Calculated properties

Within r2SCAN, Ti2Nb3Si4 in P21/c is found to have a field gradient Vzz (Ti) of 1.75 ×10²¹ V/m², a field gradient's asymmetry (Ti) of 0.24, a quadrupole coupling size (Ti) of 10.5 MHz and a highest NQR line (Ti) of 2.23 MHz. Ag2SrSiS4 in I222 was studied in r2SCAN, where its field gradient Vzz (Si) equals 0.65 ×10²¹ V/m², its field gradient's asymmetry (Si) equals 0.02, its field gradient Vzz (S) equals 9.18 ×10²¹ V/m², its field gradient's asymmetry (S) equals 0.72, its quadrupole coupling size (S) equals 15.4 MHz and its highest NQR line (S) equals 8.34 MHz. Within r²SCAN+U, GdVO3 in P-1 is found to have a field gradient Vzz (Gd) of 12.6 ×10²¹ V/m², a field gradient's asymmetry (Gd) of 0.15, a quadrupole coupling size (Gd) of 386 MHz, a highest NQR line (Gd) of 194 MHz, a field gradient Vzz (V) of -6.81 ×10²¹ V/m² and a field gradient's asymmetry (V) of 0.21. Within r2SCAN, yttrium hafnium arsenide (YHfAs2) in R-3m is found to have a field gradient Vzz (As) of -0.68 ×10²¹ V/m², a field gradient's asymmetry (As) of 0.00, a quadrupole coupling size (As) of 5.11 MHz and a highest NQR line (As) of 2.56 MHz. Within r²SCAN+U, bismuth magnesium nickel oxide (BiMgNi2O6) in R3 is found to have a field gradient Vzz (Bi) of 10.3 ×10²¹ V/m², a field gradient's asymmetry (Bi) of 0.00, a quadrupole coupling size (Bi) of 105 MHz, a highest NQR line (Bi) of 17.5 MHz, a field gradient Vzz (Mg) of 0.76 ×10²¹ V/m² and a field gradient's asymmetry (Mg) of 0.00. Sc2Ti2O7 in C2/m was studied in r2SCAN, where its field gradient Vzz (Sc) equals -2.49 ×10²¹ V/m², its field gradient's asymmetry (Sc) equals 0.84, its quadrupole coupling size (Sc) equals 13.2 MHz, its highest NQR line (Sc) equals 2.62 MHz, its field gradient Vzz (Ti) equals -1.07 ×10²¹ V/m² and its field gradient's asymmetry (Ti) equals 0.07. Within r²SCAN+U+rVV10, TlCuBr5 in C2/c is found to have a field gradient Vzz (Tl) of -21.6 ×10²¹ V/m², a field gradient's asymmetry (Tl) of 0.10, a field gradient Vzz (Cu) of -8.62 ×10²¹ V/m², a field gradient's asymmetry (Cu) of 0.29, a quadrupole coupling size (Cu) of 45.9 MHz and a highest NQR line (Cu) of 23.3 MHz. cerium europium silver silicide (CeEuAgSi3) in Fmmm was studied in r2SCAN, where its field gradient Vzz (Eu) equals 0.91 ×10²¹ V/m², its field gradient's asymmetry (Eu) equals 0.13, its quadrupole coupling size (Eu) equals 19.8 MHz, its highest NQR line (Eu) equals 5.93 MHz, its field gradient Vzz (Ag) equals 12.0 ×10²¹ V/m² and its field gradient's asymmetry (Ag) equals 0.07. Within r²SCAN+rVV10, Cu2SiTe3 in Fdd2 is found to have a field gradient Vzz (Si) of -2.33 ×10²¹ V/m² and a field gradient's asymmetry (Si) of 0.79. Sc5Mg2Pt2In intermetallic in P4/mbm was studied in r2SCAN, where its field gradient Vzz (Mg) equals 0.57 ×10²¹ V/m², its field gradient's asymmetry (Mg) equals 0.44, its quadrupole coupling size (Mg) equals 2.76 MHz, its highest NQR line (Mg) equals 0.800 MHz, its field gradient Vzz (In) equals 6.99 ×10²¹ V/m² and its field gradient's asymmetry (In) equals 0.00. FeSn3 in I41/acd was studied in r2SCAN, where its field gradient Vzz (Fe) equals -2.79 ×10²¹ V/m² and its field gradient's asymmetry (Fe) equals 0.04. Within r2SCAN, K3SiH7 in C2/m is found to have a field gradient Vzz (Si) of 1.12 ×10²¹ V/m² and a field gradient's asymmetry (Si) of 0.03. V3W6Cr2 in C2/m was studied in r2SCAN, where its field gradient Vzz (Cr) equals 0.64 ×10²¹ V/m², its field gradient's asymmetry (Cr) equals 0.96, its quadrupole coupling size (Cr) equals 2.32 MHz and its highest NQR line (Cr) equals 1.32 MHz. Within r2SCAN, ZrTi3 intermetallic in Cmcm is found to have a field gradient Vzz (Zr) of 6.68 ×10²¹ V/m², a field gradient's asymmetry (Zr) of 0.16, a quadrupole coupling size (Zr) of 28.4 MHz and a highest NQR line (Zr) of 8.48 MHz. CoSb2F8 in C2/m was studied in r²SCAN+U+rVV10, where its field gradient Vzz (Co) equals -9.43 ×10²¹ V/m², its field gradient's asymmetry (Co) equals 0.68, its quadrupole coupling size (Co) equals 95.7 MHz, its highest NQR line (Co) equals 19.5 MHz, its field gradient Vzz (Sb) equals -36.1 ×10²¹ V/m² and its field gradient's asymmetry (Sb) equals 0.42. Within r²SCAN+rVV10, C14H12INTe in P-1 is found to have a field gradient Vzz (I) of 45.9 ×10²¹ V/m², a field gradient's asymmetry (I) of 0.09, a quadrupole coupling size (I) of 763 MHz and a highest NQR line (I) of 229 MHz.